DFT-PBEsol run on tetragonal TiIn intermetallic [P4/mmm, #123] finished: volume of the conventional unit cell (Z = 1) = 36.63 Å³, volume per atom = 18.31 Å³